{"formula": "film of TiN (001) on Ta-terminated ε-TaN-structured TaN (0001)", "xc": "r²SCAN+rVV10", "separation work [J m-2]": 3.67, "work of adhesion (lesser of the work of separation and twice the metal surface energy) [J m-2]": 3.56, "interface spacing [Å]": 2.07}